{"compound": "In(101) on TiO2-ended SrTiO3(001) (cubic perovskite structure)", "method": "r²SCAN+rVV10", "remark": "this method failed a lab check: a work of adhesion's change between two substrates", "work of separation [J/m²]": 0.700, "work of adhesion (at most twice the metal's surface energy) [J/m²]": 0.701, "contact angle [degrees]": 69.1}
{"compound": "R-3m Cs2O(0001) on F-43m InP(110), fit 3", "method": "r²SCAN+rVV10", "work of separation [J/m²]": 0.323, "shortest distance across [Å]": 3.55, "interface dipole [eV]": -2.17}
{"compound": "Pnma BiF3(010) on Pm-3m Na3OCl(100)", "method": "r²SCAN+rVV10", "work of separation [J/m²]": 1.47, "shortest distance across [Å]": 2.00, "interface dipole [eV]": 1.44}
{"compound": "Fm-3m Cu(100) on Cmc21 Y3GaO6(110)", "method": "r²SCAN+rVV10", "remark": "this method failed a lab check: work of separation", "work of separation [J/m²]": 0.978}
{"compound": "PbTi3O7(001) covered by MgGeO3(11-1)", "method": "r²SCAN+rVV10", "work of separation [J/m²]": 1.33, "shortest distance across [Å]": 1.77, "interface dipole [eV]": -0.0733}
{"compound": "InN(11-20) covered by cubic CdS(110)", "method": "r²SCAN+rVV10", "work of separation [J/m²]": 0.90, "shortest distance across [Å]": 2.20, "interface dipole [eV]": 0.46}
{"compound": "NdTe(100) covered by In(110)", "method": "r²SCAN+rVV10", "work of separation [J/m²]": 1.22, "shortest distance across [Å]": 3.31, "contact potential [eV]": 0.973}
{"compound": "In2Si2O7(010) covered by Cu2GeTe3(101)", "method": "r²SCAN+rVV10", "remark": "this method failed a lab check: work of separation", "work of separation [J/m²]": 1.12}
{"compound": "Ca(100) covered by tetragonal MoO2(100), fit 2", "method": "r²SCAN+rVV10", "work of separation [J/m²]": 2.36, "shortest distance across [Å]": 2.19, "contact potential [eV]": 3.42}
{"compound": "I-42d AgAlSe2(101) on P-1 In4Sn3O12(001)", "method": "r²SCAN+rVV10", "work of separation [J/m²]": 1.51, "shortest distance across [Å]": 1.74, "interface dipole [eV]": 0.566}
{"compound": "TiN(001)/molybdenum disilicide-type MoSi2(001) interface", "method": "r²SCAN+rVV10", "work of separation [J/m²]": 1.88, "work of adhesion (at most twice the metal's surface energy) [J/m²]": 1.88, "spacing [Å]": 2.32}
{"compound": "C2/m TaAs2(20-1) on P-4m2 AlInAs2(100) [zincblende (110)]", "method": "r²SCAN+rVV10", "remark": "this method failed a lab check: work of separation", "work of separation [J/m²]": 1.10}